orthorhombic Mg2Sn4S5Se (space group Pmm2, #25) by MACE-MPA-0 (machine-learned potential) => lowest q = 0 optical phonon frequency ν_opt (minus sign if imaginary) -98.93 1/cm
trigonal tellurium (space group P3_121, #152), uniaxial ε_[0001] = +1%, ε_⊥ = 0 by PET-OMat-S (machine-learned potential) => lowest q = 0 optical phonon frequency ν_opt (minus sign if imaginary) 76.61 1/cm
Cu2In (space group C2/c), +1.2% biaxial strain in the (010) plane by DFT (PBEsol) => lowest q = 0 optical phonon frequency ν_opt (minus sign if imaginary) 42.09 1/cm
monoclinic C8H4N2Se2 (space group P2_1/c, #14), under 0.5 GPa pressure by rVV10 => lowest q = 0 optical phonon frequency ν_opt (minus sign if imaginary) 35.55 1/cm
trigonal Ba3Bi2 (space group P-3m1, #164) by DFT (PBEsol) => lowest q = 0 optical phonon frequency ν_opt (minus sign if imaginary) 48.52 1/cm
Heusler TiCo2Al (space group Fm-3m, #225), +2.4% (001) biaxial strain by DFT (PBEsol) => lowest q = 0 optical phonon frequency ν_opt (minus sign if imaginary) 204.9 1/cm
Ga2AsTe (space group R-3m) by DFT (r2SCAN) => lowest q = 0 optical phonon frequency ν_opt (minus sign if imaginary) 49.30 1/cm
trigonal Cs6Te2SeS (space group P3, #143) by DFT (r2SCAN) => lowest q = 0 optical phonon frequency ν_opt (minus sign if imaginary) 39.80 1/cm, average ε_∞ 3.653, mean long-wavelength refractive index 1.911, linear birefringence (e-ray index minus o-ray index) 0.034